Simulation summary

Compound, Symmetry, Method, Result
Rb2TlScF6, R-3, r2SCAN, electron effective mass in the ab plane 1.5 m_0; m_e* along c 3.6 m_0
SrCrF4, I4/mcm, r2SCAN+U, electron effective mass in the ab plane 2.2 m_0; m_e* along c 1.6 m_0
Ra2PbO4, I4/mmm, r2SCAN, electron effective mass in the ab plane 0.45 m_0; m_e* along c 0.34 m_0
Cu2MgSiSe4, I-42m, r2SCAN, electron effective mass in the ab plane 0.18 m_0; m_e* along c 0.18 m_0
MgCd3Te4, Amm2, r2SCAN+rVV10, electron effective mass along [100] 0.12 m_0; m_e* along c 0.13 m_0; electron effective mass m_e* along the b direction 0.13 m_0
AlOF, P41212, r2SCAN, electron effective mass in the ab plane 0.47 m_0; m_e* along c 0.43 m_0
Na2CS3, C2/c, r2SCAN, electron effective mass m_e* along the b direction 0.75 m_0; electron effective mass at 14° from the normal to the bc plane 0.82 m_0; electron m* at 14° relative to the c axis 2.2 m_0
Ag3PdF7, Cm, r2SCAN, electron effective mass at 12° from the normal to the bc plane 1.9 m_0; electron effective mass m_e* along the b direction 3.5 m_0; electron m* at 12° relative to the c axis 4.0 m_0
Rb2SnBr2Cl4, I4/mmm, r2SCAN+rVV10, electron effective mass in the ab plane 0.49 m_0; m_e* along c 0.37 m_0
KNa2HfF8, P2/m, r2SCAN, electron effective mass along [100] 10 m_0
Cs2RbScBr6, Pmmn, r2SCAN+rVV10, electron effective mass along [100] 4.0 m_0; electron effective mass m_e* along the b direction 4.5 m_0; m_e* along c 5.7 m_0
Ba3La2Ti2Nb2O15, P-3m1, r2SCAN, electron effective mass in the ab plane 1.3 m_0